When NiAs-type AlAs (space group P63/mmc) (+1% biaxial strain in the (0001) plane) is calculated with HSE06 hybrid DFT, the near-Fermi-level density of states (DOS, window half-width ≈ 0.2 eV) is 0.131 states/eV per atom, the total energy per atom referenced to zero strain is 1.722 meV atom⁻¹ and the average in-plane stress (σxx + σyy)/2 (tensile > 0) is 1.664 GPa. When AgAlTiZn (space group Pmmm) is calculated with WC, the near-Fermi-level density of states (DOS, window half-width ≈ 0.2 eV) is 0.680 states/eV per atom and the mean Fermi speed is 3.860 10⁵ m/s. When Au2BiSr2 (space group P4/mbm) is calculated with r²SCAN+SOC, the near-Fermi-level density of states (DOS, window half-width ≈ 0.2 eV) is 0.432 states/eV per atom and the energy relative to the Cmmm phase is 66.12 meV atom⁻¹. We ran HISS on Ag2F3 (space group R-3c) (started as R-3c) (remark: doubtful: the run may have ended in a false, metastable or unconverged electronic or spin state) and found that its near-Fermi-level density of states (DOS, window half-width ≈ 0.2 eV) is 0.298 states/eV per atom.